First-principles data

crystal; symmetry; system; functional; result
NbMnSi; P-62m, #189; -; r2SCAN+rVV10; "density ρ 6.82 g/cm³; signed distance to the hull of all other phases (positive above) 13 meV per atom; E_coh 5.62 eV/atom; N(E_F) 0.55 per eV per atom"
V6IrPt; Pm-3, #200; -; r2SCAN; "vanadium electric field gradient (V_zz) -1.09 ×10²¹ V/m²; (V_xx − V_yy)/V_zz at the V site 0.27; size of the V NMR quadrupolar coupling C_Q 1.36 MHz; V NQR frequency ν_NQR (highest line) 0.290 MHz; iridium electric field gradient (V_zz) 0.00 ×10²¹ V/m²; platinum electric field gradient (V_zz) 0.00 ×10²¹ V/m²"
Sr2LaSbO6; Fm-3m, #225; -; r2SCAN shifted to the HSE06 gap; "long-wavelength limit of the optical refractive index n_∞ 1.88; high-frequency dielectric constant 3.55; refractive index at 589 nm 1.92; reciprocal dispersive power 41; direct absorption edge (α = 1 μm⁻¹) 6.04 eV; theoretical offset of the absorption onset above the band gap 0.94 eV"
CaPdAgGa; R3m, #160; on the lattice of CaPdCuGa; r2SCAN; electrical resistivity at 300 K 32.2 uOhm cm